Calculated properties

[PBEsol, harmonic] ClCsF2Pb [P4mm]: ω_upper/ω_lower for the first phonon band gap (PBEsol, 1 if none) = 1, zero-point vibrational energy calculated with PBEsol = 21.8 meV/atom, vibrational contribution to the entropy at T = 298 K from DFT-PBEsol = 220.5 J/(mol K), harmonic Cv(298 K) from PBEsol = 120.5 J/(mol K)
[PBEsol, harmonic] La3Ru [Pnma]: ω_upper/ω_lower for the first phonon band gap (PBEsol, 1 if none) = 1, zero-point vibrational energy calculated with PBEsol = 13.5 meV/atom, vibrational contribution to the entropy at T = 298 K from DFT-PBEsol = 212.4 J/(mol K)
[PBEsol, harmonic] MnRh2Zr [Fm-3m]: ω_upper/ω_lower for the first phonon band gap (PBEsol, 1 if none) = 1, zero-point vibrational energy calculated with PBEsol = 30.3 meV/atom, vibrational contribution to the entropy at T = 298 K from DFT-PBEsol = 131.6 J/(mol K), harmonic Cv(298 K) from PBEsol = 94.4 J/(mol K)
[PBEsol, harmonic] AgGdPd6 [Fm-3m]: ω_upper/ω_lower for the first phonon band gap (PBEsol, 1 if none) = 1, zero-point vibrational energy calculated with PBEsol = 23.5 meV/atom, vibrational contribution to the entropy at T = 298 K from DFT-PBEsol = 313.6 J/(mol K)
[PBEsol, harmonic] dolomite-type B2BaO6Ti: ω_upper/ω_lower for the first phonon band gap (PBEsol, 1 if none) = 1.16, zero-point vibrational energy calculated with PBEsol = 92.0 meV/atom, vibrational contribution to the entropy at T = 298 K from DFT-PBEsol = 184 J/(mol K)
[PBEsol, harmonic] ClCs2F5Pb2 [Imm2]: ω_upper/ω_lower for the first phonon band gap (PBEsol, 1 if none) = 1, zero-point vibrational energy calculated with PBEsol = 22.1 meV/atom, vibrational contribution to the entropy at T = 298 K from DFT-PBEsol = 451 J/(mol K)
[PBEsol, harmonic] Cs6OTe2 [Fm-3m], element: Cs: ω_upper/ω_lower for the first phonon band gap (PBEsol, 1 if none) = 1.15, zero-point vibrational energy calculated with PBEsol = 13.9 meV/atom, vibrational contribution to the entropy at T = 298 K from DFT-PBEsol = 507.6 J/(mol K), harmonic Cv(298 K) from PBEsol = 220.5 J/(mol K), mean vibration frequency ⟨ω⟩ of cesium atoms with the PBEsol functional = 54 cm-1, DFT-PBEsol per-axis ⟨u²⟩^(1/2) of Cs at T = 298 K = 0.188 angstrom
[PBEsol, harmonic] Sr2AuAs [Fm-3m], element: Sr: ω_upper/ω_lower for the first phonon band gap (PBEsol, 1 if none) = 1.2, zero-point vibrational energy calculated with PBEsol = 17.1 meV/atom, vibrational contribution to the entropy at T = 298 K from DFT-PBEsol = 192.0 J/(mol K), harmonic Cv(298 K) from PBEsol = 98.0 J/(mol K), mean vibration frequency ⟨ω⟩ of strontium atoms with the PBEsol functional = 105 cm-1, DFT-PBEsol per-axis ⟨u²⟩^(1/2) of Sr at T = 298 K = 0.109 angstrom
[PBEsol, harmonic] In2O6RbSb [P1]: ω_upper/ω_lower for the first phonon band gap (PBEsol, 1 if none) = 1.15, zero-point vibrational energy calculated with PBEsol = 58.9 meV/atom, vibrational contribution to the entropy at T = 298 K from DFT-PBEsol = 235 J/(mol K), harmonic Cv(298 K) from PBEsol = 199 J/(mol K)
[PBEsol, harmonic] Ca2CoMnO6 [R-3]: ω_upper/ω_lower for the first phonon band gap (PBEsol, 1 if none) = 1.05, zero-point vibrational energy calculated with PBEsol = 61.7 meV/atom, vibrational contribution to the entropy at T = 298 K from DFT-PBEsol = 198 J/(mol K)
[PBEsol, harmonic] tetragonal BaO2 [I4/mmm]: ω_upper/ω_lower for the first phonon band gap (PBEsol, 1 if none) = 2.62, zero-point vibrational energy calculated with PBEsol = 45.5 meV/atom, vibrational contribution to the entropy at T = 298 K from DFT-PBEsol = 92.4 J/(mol K), harmonic Cv(298 K) from PBEsol = 64.8 J/(mol K); vs experimental value: standard entropy = 22.62 cal/(mol K) (298 K), heat capacity = 66.9 J/(mol K) (298 K)
[PBEsol, harmonic] BeSc [Pm-3m]: ω_upper/ω_lower for the first phonon band gap (PBEsol, 1 if none) = 1.1, zero-point vibrational energy calculated with PBEsol = 50.5 meV/atom, vibrational contribution to the entropy at T = 298 K from DFT-PBEsol = 46.0 J/(mol K)